[r2SCAN+rVV10 shifted to the HSE06 gap] YSmK2S4 [P2/m]: long-wavelength limit of the optical refractive index n∞ = 2.16, ε∞ = 4.66, n(589 nm) = 2.26, birefringence Δn at long wavelengths = 0.105, birefringence Δn at 589 nm = 0.133, νd = 15
[r2SCAN with HSE06 band edges] PdCa2O4 [Pbam], substitutional lithium impurity at the calcium site (remark: further charges may be stable): full width at half maximum of the emission band at room temperature for electron capture at charge 0 = 0.44 eV
[r²SCAN] CrTi3C2As2 [P3m1]: density of states at the Fermi energy = 0.42 per eV per atom
[HSE] beta-silicon triboride: cell volume per atom = 10.1 Å³ per atom
[r2SCAN+rVV10 and r2SCAN] KPrSiS4 [P21]: frequency ω of the strongest infrared-active mode = 567 cm^-1, IR intensity of the most intense mode = 507 km/mol, total integrated IR intensity = 2234 km/mol, frequency of the highest polar LO mode = 596 cm^-1
[LDA] Sr2CuAl [R3m] (remark: doubtful): mean magnitude of the group velocity on the Fermi surface = 2.743 10⁵ m/s
[r²SCAN] Pd12Sc3Sb [P4/mmm]: mean imaginary part of the interband dielectric function from 800 to 2500 nm = 31
[r²SCAN] AlCdCe3S7 [P63]: ΔE_hull = 20 meV/atom, cohesive energy (E_coh) = 5.01 eV atom⁻¹, density ρ = 4.71 g/cc
[r²SCAN] NbIr5 [Cmmm]: shear modulus = 210 GPa, Young's modulus = 523 GPa, Poisson's ratio = 0.25, density ρ = 19.9 g/cc, K = 344 GPa, universal anisotropy factor AU = 0.24
[HSE] SrMoO3(HAsO4)·H2O [C2/c]: computed minimum direct band gap = 4.78 eV, bandgap calculated with spin–orbit coupling (SOC) = 4.78 eV
[r2SCAN+rVV10 shifted to the HSE06 gap] C18H16N4O2S [P1]: RI at 589 nm (vibration direction 31° from b) = 1.75, 589 nm refractive index for polarization 42° off the c-axis = 1.87, n (λ = 589 nm, E at 29° to a) = 1.97
[PET-OMat-S (machine-learned potential)] Si4C3Ge [Pmn21]: ΔEf = 0.11 eV atom⁻¹
[r2SCAN+rVV10] Y5Hg2Te2 [Cmce]: density ρ = 7.37 g/cc, ΔE vs. competing phases = -16 meV/atom, cohesive energy (E_coh) = 4.16 eV atom⁻¹, DOS at the Fermi level = 0.42 per eV per atom
[HISS] AlZr4AsN2 [P-6m2]: computed energy gap = 0.00 eV
[r2SCAN+rVV10] ZnTe(110) covered by SrHBr(001), fit 2: separation work = 0.237 J m-2, shortest interatomic distance across the interface = 2.95 angstrom, dipole-induced potential shift at the interface = 0.114 eV
[r²SCAN] Zn4La [Cmcm]: unscreened Drude plasma frequency ħω_p = 3.93 eV, lowest bare plasma energy over all polarisations = 3.70 eV, lowest plasmon frequency = 12.51 eV, plasmonic figure of merit −ε′/ε″ at 633 nm = 0.28, solar-weighted absorptance of an optically thick sample = 35 %, T_vis of a 10 nm film = 26 %
[r²SCAN] Heusler Co2MnGe, substitutional magnesium impurity at the germanium site, 1 of 8 replaced: density of states within about 0.4 eV of the Fermi energy = 0.420 states/eV per atom, spin polarization around the Fermi energy = 53.31 %, M_tot per cell = 38.31 Bohr magnetons, largest local spin magnetic moment μ_spin = 3.195 Bohr magnetons
[r2SCAN+rVV10 with HSE06 band edges] chalcopyrite lithium aluminum telluride, tellurium-on-aluminum antisite defect: zero-phonon energy for electron capture at a centre of charge 0 = 1.57 eV, reorganisation energy λ for electron capture by a centre of charge 0 = 0.49 eV, mean phonon energy ħω for electron capture at q = 0 = 22 meV, classical energy barrier to non-radiative electron capture by the defect in charge state 0 = 0.60 eV, emission peak energy for radiative electron capture in charge state 0 = 1.08 eV, full width at half maximum of the emission band at room temperature for electron capture at charge 0 = 0.39 eV
[r²SCAN] NiY2Sb2 [P63/mmc]: mean imaginary part of the interband dielectric function from 800 to 2500 nm = 18
[r2SCAN+rVV10] Na2Rb3CsI6 [C2/m]: cell volume per atom = 44.6 Å³ per atom
[r²SCAN] InAuSTe [I212121], keeping the AgInSTe lattice: lowest optical phonon frequency at Γ (imaginary shown as negative) = -28.67 cm^-1
[HSE] IrCuSiS4 [Imma], (0 1 1) slab, terminated by a half layer of Ir, with Cu beneath, from the bulk band edges: surface ionization potential (IP) = 5.25 eV
[LDA] Sn3Ge2SiN8 [Cm], neutral N vacancy (site 6 of 6), 28-atom cell: computed largest energy gap near the Fermi level = 0.494 eV, computed ε(lowest unoccupied) − ε(highest occupied) = 0.000 eV
[r2SCAN+rVV10] MgAl2O4(111) covered by hexagonal La(0001) (remark: this method failed a lab check: work of separation): separation work = 2.85 J m-2